formula & space group & method & remark & result \\
\hline
trigonal NO2Zr8 & P-3m1, #164 & DFT-r2SCAN & - & total spin moment 0.00 μB per formula unit \\
monoclinic F8FeSb2 & C2/m, #12 & DFT-HSE06 & another spin order may be lower & net magnetic moment 4.00 μB per formula unit \\
hexagonal InSeY2 & P6_3/mmc, #194 & DFT-r2SCAN & - & magnetic moment 0.00 μB/formula unit \\
monoclinic FO2W & C2/c, #15 & r²SCAN+U & - & total magnetization per formula unit 0.00 Bohr magnetons \\
SiB2CP2 & Cmc21 & HSE06+D3 & - & total spin moment 0.00 μB/formula unit \\
WB2Se2S2 & P-6m2 & rev-vdW-DF2 & - & total spin moment 0.00 μB/formula unit \\
Hf5CuAu4 & P4/n & DFT-PBE & - & total magnetization per formula unit 0.00 Bohr magnetons \\
tetragonal La3MnN & P4/mmm, #123 & PBEsol+SOC & doubtful; another spin order may be lower & total spin moment 2.53 μB/formula unit \\